Computed values

| crystal | symmetry | case | method | electronic heat capacity coefficient γ [mJ/(mol K²)] |
|---|---|---|---|---|
| Mn₃Rh | P-4m2, #115 | shear strain of +1.8% between the [001] and [110] directions | PBEsol+DMFT | 54.36 |
| Sr₂Co₃Ge | R-3m, #166 | - | PBEsol+DMFT | 48.612 |
| IrNi | R-3m, #166 | - | PBEsol+DMFT | 10.240 |
| TaNb₂WS₈ | P-6m2, #187 | - | PBEsol+DMFT | 20.38 |